P-type conduction in ZnGeAsP [I2_12_12_1, orthorhombic] was studied in r²SCAN + SOC (remark: The undoped crystal's own electrons and holes change the coefficient by 10 μV/K or more up to 10¹⁸ per cm³ at 900 K, and the second set's often at heavier doping and lower temperature too. Those values hang on the gap, and on giving electrons and holes the same relaxation time. r2SCAN usually makes a gap too narrow. HSE06 gives these bands a gap of 1.60 eV), where its maximum PF/τ at 300 K equals 11 ×10¹⁰ W/(m K² s), its maximum PF/τ at 600 K equals 36 ×10¹⁰ W/(m K² s) and its maximum PF/τ at 900 K equals 69 ×10¹⁰ W/(m K² s).

Within r²SCAN + SOC, electrons in Mg3BN3 [P63/mmc] is found to have a maximum PF/τ at 600 K of 7.1 ×10¹⁰ W/(m K² s) and a maximum PF/τ at 900 K of 12 ×10¹⁰ W/(m K² s).

Within r²SCAN + SOC, holes in Ca2(CO3)F2 [Pbcn] (remark: The holes are so heavy that they may hop rather than move in bands, which the calculation assumes) is found to have a maximum PF/τ at 300 K of 3.5 ×10¹⁰ W/(m K² s), a maximum PF/τ at 600 K of 2.3 ×10¹⁰ W/(m K² s) and a maximum PF/τ at 900 K of 1.7 ×10¹⁰ W/(m K² s).

N-type carriers in BaCaPb [Pnma, orthorhombic] was studied in r²SCAN + SOC (remark: The undoped crystal's own electrons and holes change the coefficient by 10 μV/K or more up to 10¹⁹ per cm³ at 600 K and up to 10²⁰ at 900 K, and the second set's often at heavier doping and lower temperature too. Those values hang on the gap, and on giving electrons and holes the same relaxation time. r2SCAN usually makes a gap too narrow), where its maximum PF/τ at 600 K equals 14 ×10¹⁰ W/(m K² s) and its maximum PF/τ at 900 K equals 21 ×10¹⁰ W/(m K² s).